Simulation summary

Calculations on PbSnHgMgP₄ (space group I4̄) with PBEsol+D3(BJ) yield a MgHgSn₂P₄–MgHgPb₂P₄ mixing energy (I4̄ endmembers as reference) of 0.255 meV/atom.